* Ag₆Cd₃Sb₄Se₉S₃ (P1, no. 1): Boltzmann equation in r²SCAN wave-like tunneling fraction of the lattice thermal conductivity at 300 K from the Boltzmann transport equation with r2SCAN 35.79 %, lattice thermal conductivity anisotropy ratio κ_max/κ_min at 300 K (BTE, r2SCAN) 1.14, lattice thermal conductivity along the least conductive direction at 300 K (BTE, r2SCAN) 0.41 W/m-K, average frequency-normalised phonon linewidth at 300 K (Boltzmann transport, r2SCAN) 6.69 %, average κ_L (r2SCAN, 300 K) 0.44 W/m-K
* Cd₃Te₂S (P3m1, no. 156): Boltzmann equation in r²SCAN wave-like tunneling fraction of the lattice thermal conductivity at 300 K from the Boltzmann transport equation with r2SCAN 2.25 %, lattice thermal conductivity anisotropy ratio κ_max/κ_min at 300 K (BTE, r2SCAN) 1.06, lattice thermal conductivity along the least conductive direction at 300 K (BTE, r2SCAN) 3.56 W/m-K, average frequency-normalised phonon linewidth at 300 K (Boltzmann transport, r2SCAN) 2.93 %, mean κ_lat at T = 300 K obtained by solving the phonon Boltzmann equation with r2SCAN force constants 3.70 W/m-K
* MgZrO3 (R3c): Boltzmann equation in r²SCAN wave-like tunneling fraction of the lattice thermal conductivity at 300 K from the Boltzmann transport equation with r2SCAN 3.54 %, lattice thermal conductivity anisotropy ratio κ_max/κ_min at 300 K (BTE, r2SCAN) 1.10, lattice thermal conductivity along the least conductive direction at 300 K (BTE, r2SCAN) 10.27 W/m-K, mean relative phonon linewidth at 300 K (r2SCAN) 1.5 %, mean κ_lat at T = 300 K obtained by solving the phonon Boltzmann equation with r2SCAN force constants 10.60 W/m-K
* BaGe₆N₈ (Imm2, no. 44): Boltzmann equation in r²SCAN wave-like tunneling fraction of the lattice thermal conductivity at 300 K from the Boltzmann transport equation with r2SCAN 2.66 %, average frequency-normalised phonon linewidth at 300 K (Boltzmann transport, r2SCAN) 0.95 %, average κ_L (r2SCAN, 300 K) 10.3 W/m-K
* spinel ZnSc₂Se₄: Boltzmann equation in r²SCAN+rVV10 wave-like tunneling fraction of the lattice thermal conductivity at 300 K from the Boltzmann transport equation with r2SCAN 3.57 %, lattice thermal conductivity anisotropy ratio κ_max/κ_min at 300 K (BTE, r2SCAN) 1.00, lattice thermal conductivity along the least conductive direction at 300 K (BTE, r2SCAN) 6.84 W/m-K, average frequency-normalised phonon linewidth at 300 K (Boltzmann transport, r2SCAN) 1.29 %, mean κ_lat at T = 300 K obtained by solving the phonon Boltzmann equation with r2SCAN force constants 6.84 W/m-K